First-principles data

When ErNbO2 [R-3m] is calculated with SevenNet-l3i5 (machine-learned potential), the cell volume (hexagonal axes) is 152.5 Å³ and the number of atoms in the cell is 12.
We ran PET-MAD-S 1.6 (machine-learned potential) on Cu₂ZnSnSSe₃ [P1, No. 1] and found that its conventional cell volume is 178.4 Å³ and its number of atoms in the cell is 8.
When Ge₂Sb₂Te₅ [P1, No. 1] is calculated with DFT-PBEsol, the volume of the unit cell (Z = 1) is 269.9 Å³.
When TiTaMo₂ [Fm3̄m, No. 225] is calculated with DFT-r2SCAN, the conventional cell volume is 259.1 Å³ and the number of atoms in the cell is 16.
We ran DFT-PBEsol on InGa₃N₃Sb [P3m1, No. 156] and found that its volume of the conventional unit cell (8 atoms) is 130.3 Å³.
When Pd₈CuSb₂ [Immm, No. 71] is calculated with DFT-r2SCAN, the cell volume is 354.2 Å³ and the number of atoms in the cell is 22.
We ran DFT-r2SCAN on K₃BiAs₆Se₁₂ [P3̄, No. 147] and found that its cell volume V is 661.1 Å³ and its number of atoms in the cell is 22.
We ran DFT-PBE on NaInF₄ [R3̄m, No. 166] and found that its volume of the conventional unit cell (hexagonal axes) is 244.0 Å³ and its number of formula units Z is 3.